Simulation summary

GGA-PBE gives Ca2PbF6 in P-3m1 a cell volume V of 137.5 Å³, a number of atoms in the cell of 9 and a volume per atom of 15.28 Å³.